Simulation summary

Formula  Space group  Theory  Result
Y2AlS  Cmcm  r2SCAN  unit cell volume 369.6 Å³; number of atoms in the cell 16
hexagonal CdS  -  SevenNet-0 (machine-learned potential)  unit cell volume 105.1 Å³; number of formula units Z 2
InGaAl₂N₄  P4̄2m, no. 111  revPBE  unit cell volume 98.20 Å³; number of formula units Z 1; volume per atom 12.28 Å³
BaAlGe  P6̄m2, no. 187  PBE  unit cell volume (Z = 1) 86.65 Å³